Q: What does r2SCAN give for V2ZnC (R3m)?
A: The cell volume V (hexagonal axes, 12 atoms) is 141.7 Å³.

Q: What does PBE give for NdCo4P12 (Im-3)?
A: The conventional cell volume is 477.4 Å³ and the number of formula units Z is 2.

Task: estimate the PBEsol result for wurtzite-stannite copper zinc tin sulfide.
Answer: volume of the conventional unit cell (Z = 2) 310.9 Å³

Task: estimate the EAM (force field) result for WCo3Al2 (P4/mmm) (remark: doubtful: it relaxed to a cell whose proportions differ from the given one's by over 8%).
Answer: unit cell volume 83.52 Å³, number of formula units Z 1 and volume per atom 13.92 Å³

Q: What does r2SCAN+rVV10 give for Na2Ca3Sb4 (P21/c)?
A: The conventional cell volume is 520.2 Å³ and the number of formula units Z is 2.

Task: estimate the PBEsol result for Ti3WZn2 (P4/mmm).
Answer: unit-cell volume (Z = 1) 91.56 Å³ and volume per atom 15.26 Å³

Q: What does r2SCANh give for Cd8Ga8P8OS7 (P1)?
A: The conventional cell volume is 697.3 Å³ and the number of formula units Z is 1.

Q: What does r2SCAN+rVV10 give for KPbHgCl5 (C2/c)?
A: The cell volume V is 1014 Å³, the number of atoms in the cell is 32 and the volume per atom is 31.68 Å³.